Calculated properties

Zr6CN2 in P-31m by r²SCAN → 400–700 nm absorption cross section per volume of a sphere in water in the small-particle limit 16 μm²/μm³, 700–1350 nm absorption cross section per volume of a sphere in water in the small-particle limit 6.3 μm²/μm³
PdAu2Sn4 in R-3m by r²SCAN → 400–700 nm absorption cross section per volume of a sphere in water in the small-particle limit 12 μm²/μm³, 700–1350 nm absorption cross section per volume of a sphere in water in the small-particle limit 3.3 μm²/μm³
CaNiZnGe2 in I-4m2 by r²SCAN → 400–700 nm absorption cross section per volume of a sphere in water in the small-particle limit 13 μm²/μm³, 700–1350 nm absorption cross section per volume of a sphere in water in the small-particle limit 11 μm²/μm³
ZnAuPt2Sc4 in R-3m by r²SCAN → 400–700 nm absorption cross section per volume of a sphere in water in the small-particle limit 27 μm²/μm³, 700–1350 nm absorption cross section per volume of a sphere in water in the small-particle limit 7.2 μm²/μm³
UPuFeIr in F-43m by r²SCAN → 400–700 nm absorption cross section per volume of a sphere in water in the small-particle limit 10 μm²/μm³, 700–1350 nm absorption cross section per volume of a sphere in water in the small-particle limit 2.3 μm²/μm³
Zn6Au5Ni in Immm by r²SCAN → 400–700 nm absorption cross section per volume of a sphere in water in the small-particle limit 19 μm²/μm³, 700–1350 nm absorption cross section per volume of a sphere in water in the small-particle limit 2.3 μm²/μm³
LaRhGa6 in P4/mmm by r²SCAN → 400–700 nm absorption cross section per volume of a sphere in water in the small-particle limit 14 μm²/μm³, 700–1350 nm absorption cross section per volume of a sphere in water in the small-particle limit 5.5 μm²/μm³
Al2GaMg6 in C2/c by r²SCAN → 400–700 nm absorption cross section per volume of a sphere in water in the small-particle limit 5.9 μm²/μm³, 700–1350 nm absorption cross section per volume of a sphere in water in the small-particle limit 1.5 μm²/μm³
CuIr3La2Sb4 in P-4m2 by r²SCAN → 400–700 nm absorption cross section per volume of a sphere in water in the small-particle limit 16 μm²/μm³, 700–1350 nm absorption cross section per volume of a sphere in water in the small-particle limit 8.7 μm²/μm³
Y2Pt2Zn15 in R-3m by r²SCAN → 400–700 nm absorption cross section per volume of a sphere in water in the small-particle limit 17 μm²/μm³, 700–1350 nm absorption cross section per volume of a sphere in water in the small-particle limit 3.6 μm²/μm³
In2Zn4Sr3 in C2/m by r²SCAN → 400–700 nm absorption cross section per volume of a sphere in water in the small-particle limit 28 μm²/μm³, 700–1350 nm absorption cross section per volume of a sphere in water in the small-particle limit 5.5 μm²/μm³
Al9Ga2Ca3 in Immm by r²SCAN → 400–700 nm absorption cross section per volume of a sphere in water in the small-particle limit 9.3 μm²/μm³, 700–1350 nm absorption cross section per volume of a sphere in water in the small-particle limit 3.8 μm²/μm³
RuMo2V3 in P4/mmm by r²SCAN → 400–700 nm absorption cross section per volume of a sphere in water in the small-particle limit 8.7 μm²/μm³, 700–1350 nm absorption cross section per volume of a sphere in water in the small-particle limit 3.5 μm²/μm³
AlCuNi in P6_3/mmc by r²SCAN → 400–700 nm absorption cross section per volume of a sphere in water in the small-particle limit 22 μm²/μm³, 700–1350 nm absorption cross section per volume of a sphere in water in the small-particle limit 6.6 μm²/μm³
YScGaAl in F-43m by r²SCAN → 400–700 nm absorption cross section per volume of a sphere in water in the small-particle limit 12 μm²/μm³, 700–1350 nm absorption cross section per volume of a sphere in water in the small-particle limit 3.3 μm²/μm³
ZrInTe in P4/nmm by r²SCAN → 400–700 nm absorption cross section per volume of a sphere in water in the small-particle limit 10 μm²/μm³, 700–1350 nm absorption cross section per volume of a sphere in water in the small-particle limit 8.5 μm²/μm³